DFT results

1. PtAu4 in Immm: SevenNet-l3i5 (machine-learned potential) unit-cell volume (Z = 2) 174.7 Å³
2. Tm2S3 (thulium sesquisulfide) in C2/m: DFT (r2SCAN) unit-cell volume (Z = 8) 1194 Å³, volume per atom 29.85 Å³
3. Sr2CoCuSn4 in Amm2: DFT (r2SCAN) unit-cell volume 403.8 Å³, number of formula units Z 2
4. La7Ti8RuSb8O48 in C2: r2SCANh unit cell volume (144 atoms) 1895 Å³, volume per atom 13.16 Å³
5. CsIr2Bi2 in I4/mmm: DFT (r2SCAN) cell volume 292.9 Å³, number of atoms in the cell 10
6. MgH2F4 in Fdd2: DFT (r2SCAN) volume of the unit cell 546.6 Å³, number of formula units Z 8, volume per atom 9.760 Å³
7. GeBiSbTe4 in P21/m: rev-vdW-DF2 unit cell volume 446.0 Å³, number of formula units Z 2
8. ThI2Cl2 in C2/m: r2SCAN+rVV10 unit-cell volume (20 atoms) 756.4 Å³
9. Cr2CCl2 in P-3m1: r2SCAN+U unit cell volume 77.85 Å³, number of formula units Z 1
10. L12 FePd3 in Pm-3m: r2SCAN+D3 unit-cell volume 56.64 Å³, number of atoms in the cell 4, volume per atom 14.16 Å³
11. TlYO3 in Ibca: hybrid DFT (HSE06) unit cell volume (Z = 16) 1184 Å³, volume per atom 14.80 Å³
12. BaLaInO4 in I4mm: DFT-PBEsol conventional cell volume (14 atoms) 223.0 Å³, volume per atom 15.93 Å³
13. ordered PbS0.5Se0.5 in R-3m: DFT-PBE cell volume (hexagonal axes, 12 atoms) 341.1 Å³
14. ThP2 in Pnma: DFT (r2SCAN) unit cell volume (Z = 4) 264.1 Å³
15. LuAM (LuAM): DFT (r2SCAN) conventional cell volume 774.0 Å³, number of atoms in the cell 60
16. Y3C2 in R-3m: r2SCAN+SOC volume of the unit cell (hexagonal axes, Z = 3) 322.5 Å³
17. CoAgAl2 in P4/mmm: PET-OMat-S (machine-learned potential) unit-cell volume (Z = 1) 56.28 Å³
18. TiNiIn in P6_3/mmc: DFT-PBEsol unit cell volume 91.63 Å³, number of atoms in the cell 6
19. PtAgCuIn in Pmmm: PET-OMat-S (machine-learned potential) conventional cell volume (4 atoms) 66.12 Å³
20. Ba3ScInN4 in Pnna: DFT (r2SCAN) volume of the conventional unit cell (36 atoms) 732.2 Å³, volume per atom 20.34 Å³
21. Ba2TeBr2Cl in I4/mmm: DFT-PBE cell volume (24 atoms) 920.6 Å³, volume per atom 38.36 Å³
22. K2TlCaCl6 in P21/c: r2SCAN+rVV10 conventional cell volume (20 atoms) 571.2 Å³
23. Sn3SiGe4 in Pmm2: GFN1-xTB (tight binding) volume of the conventional unit cell 215.8 Å³, number of formula units Z 1
24. ZrNbCGa in P-3m1: DFT (r2SCAN) volume of the conventional unit cell 125.5 Å³, number of formula units Z 2